Calculated properties

Compound & Space group & Theory & Energy separation between the two highest valence bands [eV] \\
\hline
Ba2SrO3 & Immm & r²SCAN & 0.16 \\